Calculated properties

ScTi2O5 [Cc, no. 9] / r2SCAN+U and HSE06 / static dielectric constant 22.3
SrCaZn3 [Cmcm, no. 63] / r2SCAN meta-GGA / interband ε2 (3 eV) 3.2 / interband ε2 (5 eV) 3.2
Sr2Au3ZnIn4 [P-4m2] / r2SCAN meta-GGA / quadrupole coupling size (Zn) 6.28 MHz / highest NQR line (Zn) 1.88 MHz
SiB [R3m, no. 160], on the lattice of AlB / HSE06 hybrid DFT / calculated band gap 0.00 eV
AgGaTeSe(010) slab [Cc, no. 9] / r2SCAN meta-GGA / surface energy 0.29 J/m²
RuIr3O8 [Immm, no. 71], dilute Ge solute / r2SCAN meta-GGA (remark: it replaces Ru) / heat of solution at saturation 0.39 eV / change of volume -3.1 Å³ per solute atom
SnS2 (tin disulfide) [Fd-3m, no. 227] / DFT (PBEsol) / formation energy -0.43 eV per atom; vs measured: SnS2 (hexagonal, P-3m1): formation enthalpy = -153.6 kJ/mol (298.15 K)
AuCu2NiSn2(100) slab [C2/m, no. 12], 6.5 Å film / WC (remark: doubtful: it includes the strain energy of another functional's geometry) / surface energy 1.04 J/m²
Sc4MgC2S [P-6m2, no. 187] / r2SCAN meta-GGA / magnetic moment 0.09 μB per atom
P2S3 [P21/c], temperature: 300 / r2SCAN+rVV10 / lattice thermal conductivity in r2SCAN with dispersion forces at 300 K in the best direction 9.6 W/(m K) / mean lattice thermal conductivity with one isotope of each element at 300 K by the Boltzmann equation in r2SCAN 4.87 W/(m K) / share of the heat-carrying phonons' scattering that is by four-phonon collisions at 300 K by the Boltzmann equation in r2SCAN 9.0 % / free path beyond which half of the heat is carried at 300 K by the Boltzmann equation in r2SCAN 15.3 nm / lattice thermal conductivity along a at 300 K by the Boltzmann equation in r2SCAN 3.94 W/(m K) / lattice thermal conductivity along b at 300 K by the Boltzmann equation in r2SCAN 1.00 W/(m K)
NbPt2 contact on AlGaN2(0001) / r2SCAN with HSE06 band edges (remark: this method failed its lab check) / electron barrier 1.94 eV / hole barrier 2.24 eV
Ni2CuIn [I-4m2, no. 119], neutral vacancy on the Cu sublattice (V_Cu), 32-atom cell / r2SCAN+rVV10 / density of states within about 0.4 eV of the Fermi level 0.768 states/eV per atom
Sc2Se3 (scandium(III) selenide) [P21/m, no. 11] / HSE06 hybrid DFT / calculated band gap 1.67 eV; vs measured: Sc2Se3 (Fddd): band gap = 2.13 eV
Sc2OSe2 [Ibam, no. 72] / r2SCAN meta-GGA / field gradient Vzz (Sc) -2.71 ×10²¹ V/m² / field gradient's asymmetry (Sc) 0.67 / quadrupole coupling size (Sc) 14.4 MHz / highest NQR line (Sc) 2.95 MHz / field gradient Vzz (O) 0.91 ×10²¹ V/m² / field gradient's asymmetry (O) 0.65
W–Al–Zr glass (58 at.% W, 21 at.% Al and 21 at.% Zr) / r2SCAN meta-GGA (remark: a learned potential made the glass) / density 12.4 g/cm³
AuGaSb [P-1] / r2SCAN meta-GGA / absorption of a small sphere in water (400 to 700 nm) 10 μm²/μm³ / absorption of a small sphere in water (700 to 1350 nm) 2.5 μm²/μm³
Ag2ClBr [Fmm2], (010) surface, 17.7 Å film / HSE06 hybrid DFT / calculated smallest direct gap 3.000 eV
CsHfReN4 [Pna21] / r2SCAN+rVV10 / calculated band gap 2.26 eV
MnPt12In3 [P4/mmm, no. 123] / r2SCAN meta-GGA / field gradient Vzz (Mn) -0.35 ×10²¹ V/m² / field gradient's asymmetry (Mn) 0.00 / quadrupole coupling size (Mn) 2.77 MHz / highest NQR line (Mn) 0.832 MHz
Rb2RuBr2F4 [P-1, no. 2] / HSE06 hybrid DFT / calculated least direct gap 2.13 eV
RuPt7 [Fm-3m, no. 225] / r2SCAN meta-GGA / elastic constant (C11) 329 GPa / elastic constant (C12) 225 GPa / elastic constant (C44) 85.7 GPa
C3H6S [P21/c, no. 14] / rVV10 / lattice constant a 9.727 Å / lattice constant c 9.974 Å / density 1.250 g/cm³ / mean distance to the nearest neighbour 1.155 Å / β of the conventional cell 102.6 ° / shortest distance from C to its first shell of neighbours 1.098 Å
NbxTa1−xC (x = 0.733) [Fm-3m, no. 225], random alloy / r2SCAN meta-GGA / formation energy -0.65 eV per atom
Ca4PbTi3O12 [P-1, no. 2] / an optimally tuned hybrid with spin-orbit coupling / calculated band gap 3.83 eV
La3BiS6 [R-3, no. 148], at 300 K / r2SCAN+rVV10 / cubic forces at classical thermal displacements percent of harmonic 19 / four phonon percent of heat carrying phonons scattering 5 / tunnelling percent of conductivity 9
Hf4Zr3C3N4 [Cm, no. 8], P-on-C substitution (P_C) (site 2 of 3), 1 in 9 / HSE06 hybrid DFT / substitution energy 1.32 eV
RuCoCu2Al4 [P4mm, no. 99], Sn-on-Al substitution (Sn_Al) (next to 6 Al, 4 Co and 4 Cu), 1 in 16 / DFT (PBEsol) / substitution energy 1.45 eV
Sr2Al2Si [C2/m, no. 12] / r2SCAN meta-GGA / volume 27.9 Å³ per atom
B2S2O9 [C2] / r2SCAN+rVV10 and r2SCAN (remark: signs depend on the cell's orientation) / piezoelectric stress coefficient (e14) 0.10 C/m² / piezoelectric stress coefficient (e16) -0.10 C/m² / piezoelectric stress coefficient (e21) -0.11 C/m² / piezoelectric stress coefficient (e22) -0.18 C/m² / piezoelectric stress coefficient (e23) -0.07 C/m² / piezoelectric stress coefficient (e25) 0.00 C/m²
V12CoAl3 [Pmmm, no. 47] / r2SCAN meta-GGA / mean Bader charge (V) 0.23 e / mean Bader charge (Co) -1.56 e / mean Bader charge (Al) -0.39 e
stannite-type Ag2FeSnS4, Ag vacancy diffusion, ion charge: 1, path: the easiest / r2SCAN on a learned potential's paths / migration barrier 0.45 eV
Fe7Ga [I4/mmm, no. 139] / r2SCAN with spin–orbit coupling / magnetic anisotropy constant 0.37 MJ/m³ / magnetic anisotropy energy 0.031 meV per magnetic atom / magnetic anisotropy field 0.42 T / magnetic hardness parameter 0.31 / bound on the energy product 600 kJ/m³ / spin magnetisation 2.20 T; vs measured: Fe0.875Ga0.125 (alloy, Im-3m): magnetic anisotropy constant = 0.055 MJ/m³ (single crystal)